Calculated properties

formula & symmetry & method & result \\
\hline
Ta7W & #229 & r²SCAN & volume of the conventional unit cell 282.9 Å³; number of atoms in the cell 16 \\
Li2BaMgTe3 & C2/m & r²SCAN & volume of the conventional unit cell 929.3 Å³; number of formula units Z 4 \\
Mg2CuAlS4 & I-42m & MACE-MPA-0 (machine-learned potential) & cell volume (16 atoms) 334.9 Å³ \\
Ba2Sr3LaCa6 & #107 & optB88-vdW & unit cell volume (24 atoms) 1050 Å³ \\
IrPtAl2 & Cmmm & N12 & volume of the unit cell (8 atoms) 110.3 Å³ \\
CdAlGaS4 & #5 & r²SCAN & unit cell volume (Z = 2) 318.1 Å³ \\
IrNi4 & #139 & LDA & cell volume V (10 atoms) 109.1 Å³ \\
germanium(IV) oxide & #141 & GGA-PBEsol & cell volume V (12 atoms) 125.9 Å³ \\
Cd2Be2S3Se & #38 & PET-OMAD-S (machine-learned potential) & unit cell volume 313.9 Å³; number of atoms in the cell 16; volume per atom 19.62 Å³ \\
sodium trifluoroberyllate & #82 & r2SCAN+rVV10 & cell volume V 625.2 Å³; number of atoms in the cell 40 \\
Cs4Cu4TeSe3 & #8 & r²SCAN & cell volume 917.8 Å³; number of formula units Z 2 \\
HfNb8B12 & #71 & r²SCAN & conventional cell volume 443.5 Å³; number of atoms in the cell 42 \\